Calculated properties

We ran r2SCAN+SOC on YPdAu$_4$ (F$\bar{4}$3m, No. 216) and found that its calculated VBM–CBM gap is 0.0 eV.
When FrBi(CO3)2 (C2/c) is calculated with HSE06, the calculated VBM–CBM gap is 5.7 eV.
When In$_2$GaAlSb$_4$ (Amm2, No. 38) is calculated with HSE06, the calculated VBM–CBM gap is 0.5 eV.
When YAP (yttrium orthoaluminate) is calculated with HSE06, the calculated VBM–CBM gap is 7.4 eV.
We ran HSE06 on Rb2Ni2NpS4 (C2/m) and found that its calculated VBM–CBM gap is 0.0 eV.
Experiment gives AuSn (B8_1, P63/mmc) a band gap of 0 eV (a metal, no gap). We ran HSE06 on AuSn (P6/mmm) (remark: doubtful: it relaxed to a cell whose proportions differ from the given one's by over 8%) and found that its calculated VBM–CBM gap is 0.0 eV.
When InGa$_2$AlAs$_4$ (R3m, No. 160) is calculated with HISS+SOC, the calculated VBM–CBM gap is 1.2 eV.
When a slab cut parallel to the (100) plane of SrIn$_2$Bi (thickness ≈ 10 Å, indices referred to the ordered cell, Ga substituted for the outermost In) is calculated with HISS+SOC, the calculated VBM–CBM gap is 0.0 eV.
When Ba$_4$MgIr$_3$O$_{12}$ (R$\bar{3}$m, No. 166) is calculated with HSE06, the calculated VBM–CBM gap is 0.5 eV.
When Chevrel-phase MgMo$_3$Se$_4$ (P$\bar{1}$, No. 2) is calculated with HSE06, the calculated VBM–CBM gap is 1.9 eV.
When ZnP4O11 (P21/c) is calculated with HSE06, the calculated VBM–CBM gap is 7.0 eV.
We ran GW (G0W0 from r2SCAN) on SrGeTeO$_6$ (P312, No. 149) and found that its calculated VBM–CBM gap is 6.1 eV.